Simulation summary

Crystal	Symmetry	System	Theory	Result
Mn-Co-Al compound MnCo₄Al₅	P4/mmm	(101) surface plane, terminated by CoAl over CoAl and MnAl	DFT-r2SCAN	workfunction 4.07 eV
magnesium silver tin sulfide MgAg₂SnS₄	I4̄2m	-	DFT-PBEsol	lowest q = 0 optical phonon frequency ν_opt (minus sign if imaginary) 43.72 1/cm; average κL at 300 K 1.176 W/mK; phonon thermal conductivity along the c-axis at 300 K 0.982 W/mK
W-Cr-Pt compound WCrPt₆	P4/mmm	-	r2SCAN + SOC	magnetocrystalline anisotropy constant -3.15 MJ/m³; anisotropy energy E_ani -2.4 meV per magnetic atom; magnetization due to electron spin 0.42 T
sphalerite-type CdSe	-	F atom occupying a Se lattice site (FSe)	DFT-HSE06	ε(+/0) − Ev 1.51 eV; Ec − ε(+/0) 0.01 eV